Simulation summary

## dimolybdenum nitride (Mo2N) (I4_1/amd, no. 141)
r²SCAN results
G: 92 GPa
elastic modulus: 252 GPa
measured: Mo2N (fcc, Fm-3m): Young's modulus 401 GPa (film, nanoindentation)

## Rh3PdPt4 (I4/mmm)
r²SCAN results
G: 96.0 GPa
elastic modulus: 253 GPa
ν: 0.32
crystallographic density Dx: 16.8 g/cc
bulk modulus under hydrostatic loading: 228 GPa
universal anisotropy: 0.36

## RhIn5 (Pmma)
r²SCAN results
G: 24.1 GPa
elastic modulus: 64.6 GPa
ν: 0.34
crystallographic density Dx: 8.27 g/cc
bulk modulus under hydrostatic loading: 67.5 GPa
universal anisotropy: 0.99

## zinc(II) sulfide (ZnS) (P3m1, no. 156)
r²SCAN results
G: 35.6 GPa
elastic modulus: 92.8 GPa
ν: 0.30
crystallographic density Dx: 4.13 g/cc
bulk modulus under hydrostatic loading: 78.4 GPa
universal anisotropy: 0.26
measured: ZnS (F-43m): Young's modulus 74.5 GPa (Cleartran grade); ZnS (phase not stated): density 4.09 g/cm³ (298 K, CVD); ZnS (sphalerite, F-43m): shear modulus 31.5 GPa (298 K), Poisson's ratio 0.31 (isotropic polycrystal average); ZnS (zincblende, F-43m): bulk modulus 77 GPa

## Sc4In2O (I4/mmm, no. 139)
r²SCAN results
G: 44 GPa
elastic modulus: 111 GPa

## Mn5Si3O12 (C2/c, no. 15)
r²SCAN results
G: 57 GPa
elastic modulus: 151 GPa

## Mg3Ni4Ga2 (C2/m, no. 12)
r²SCAN results
G: 37.0 GPa
elastic modulus: 96.9 GPa
ν: 0.31
crystallographic density Dx: 5.49 g/cc
bulk modulus under hydrostatic loading: 78.3 GPa
universal anisotropy: 1.0

## LiTbS2 (R-3m, no. 166)
r²SCAN results
G: 31 GPa
elastic modulus: 76 GPa

## Ti6Al2O (Fm-3m, no. 225)
r²SCAN results
G: 63.2 GPa
elastic modulus: 165 GPa
ν: 0.31
crystallographic density Dx: 4.40 g/cc
bulk modulus under hydrostatic loading: 143 GPa
universal anisotropy: 2.8

## Ti3Mn8Ga (Cm, no. 8)
r²SCAN results
G: 75.4 GPa
elastic modulus: 167 GPa
ν: 0.11
crystallographic density Dx: 6.42 g/cc
bulk modulus under hydrostatic loading: 71.3 GPa
universal anisotropy: 0.10

## TiNb2Se6 (C2/m, no. 12)
r²SCAN+rVV10 results
G: 28.7 GPa
elastic modulus: 70.2 GPa
ν: 0.22
crystallographic density Dx: 5.93 g/cc
bulk modulus under hydrostatic loading: 35.9 GPa
universal anisotropy: 2.6

## Cu6AuGe (P-6m2, no. 187)
r²SCAN results
G: 45 GPa
elastic modulus: 123 GPa

## Ca3PN (Pm-3m)
r²SCAN results
G: 58.1 GPa
elastic modulus: 136 GPa
ν: 0.17
crystallographic density Dx: 2.64 g/cc
bulk modulus under hydrostatic loading: 68.7 GPa
universal anisotropy: 0.10

## Ti3W (P21/m)
r²SCAN results
G: 47.1 GPa
elastic modulus: 127 GPa
ν: 0.35
crystallographic density Dx: 8.09 g/cc
bulk modulus under hydrostatic loading: 137 GPa
universal anisotropy: 0.70

## K2Zn5Te6 (P-4m2)
r²SCAN+rVV10 results
G: 20 GPa
elastic modulus: 51 GPa

## Ag2Bi (Fd-3m)
r²SCAN results
G: 21.1 GPa
elastic modulus: 58.3 GPa
ν: 0.38
crystallographic density Dx: 10.8 g/cc
bulk modulus under hydrostatic loading: 80.5 GPa
universal anisotropy: 0.18

## C9H10AgNO2 (P2_1, no. 4)
r²SCAN+rVV10 results
G: 8.2 GPa
elastic modulus: 21.5 GPa
ν: 0.31
crystallographic density Dx: 2.14 g/cc
bulk modulus under hydrostatic loading: 15.3 GPa
universal anisotropy: 4.8

## BaBr2·2H2O (C2/c)
r²SCAN results
G: 13.4 GPa
elastic modulus: 34.6 GPa
ν: 0.29
crystallographic density Dx: 3.83 g/cc
bulk modulus under hydrostatic loading: 27.9 GPa
universal anisotropy: 0.79
measured: density 3.69 g/cm³ (293 K)

## MgHfIn (P6_3/mmc, no. 194)
r²SCAN results
G: 61.7 GPa
elastic modulus: 150 GPa
ν: 0.21
crystallographic density Dx: 8.35 g/cc
bulk modulus under hydrostatic loading: 86.6 GPa
universal anisotropy: 0.09

## LaNiZn3 (Cmcm, no. 63)
r²SCAN results
G: 18.2 GPa
elastic modulus: 50.7 GPa
ν: 0.40
crystallographic density Dx: 7.20 g/cc
bulk modulus under hydrostatic loading: 80.2 GPa
universal anisotropy: 2.3

## Ti2CuGa (P4/mmm, no. 123)
r²SCAN results
G: 66 GPa
elastic modulus: 169 GPa

## Th4NiBC2 (Amm2, no. 38)
r²SCAN results
G: 47 GPa
elastic modulus: 122 GPa

## CaNiGa3 (I4mm, no. 107)
r²SCAN results
G: 34.4 GPa
elastic modulus: 90.1 GPa
ν: 0.31
crystallographic density Dx: 5.71 g/cc
bulk modulus under hydrostatic loading: 77.7 GPa
universal anisotropy: 0.48

## KAlSi (P4/nmm, no. 129)
r²SCAN results
G: 20 GPa
elastic modulus: 47 GPa

## Ni3Ge2 (Pnma, no. 62)
r²SCAN results
G: 73 GPa
elastic modulus: 193 GPa

## Hf2PtAu3 (P4mm, no. 99)
r²SCAN results
G: 70.7 GPa
elastic modulus: 188 GPa
ν: 0.33
crystallographic density Dx: 17.6 g/cc
bulk modulus under hydrostatic loading: 183 GPa
universal anisotropy: 1.4

## CoNb4Se8 (P63/mmc)
r²SCAN results
G: 49 GPa
elastic modulus: 119 GPa

## Y4Si2C (C2/m, no. 12)
r²SCAN results
G: 47.2 GPa
elastic modulus: 118 GPa
ν: 0.25
crystallographic density Dx: 4.58 g/cc
bulk modulus under hydrostatic loading: 76.1 GPa
universal anisotropy: 2.6

## NiMn(SeO4)2 (P-3m1)
r²SCAN+U results
G: 31.0 GPa
elastic modulus: 84.0 GPa
ν: 0.35
crystallographic density Dx: 4.30 g/cc
bulk modulus under hydrostatic loading: 90.2 GPa
universal anisotropy: 1.4

## BaRh(BO3)2 (R-3)
r²SCAN results
G: 39.3 GPa
elastic modulus: 106 GPa
ν: 0.34
crystallographic density Dx: 4.79 g/cc
bulk modulus under hydrostatic loading: 106 GPa
universal anisotropy: 3.0

## Y5Sb3S (P6_3/mcm, no. 193)
r²SCAN+rVV10 results
G: 49.8 GPa
elastic modulus: 124 GPa
ν: 0.24
crystallographic density Dx: 6.18 g/cc
bulk modulus under hydrostatic loading: 77.9 GPa
universal anisotropy: 0.12

## RaCu2O3 (Cmmm, no. 65)
r²SCAN+U results
G: 43 GPa
elastic modulus: 111 GPa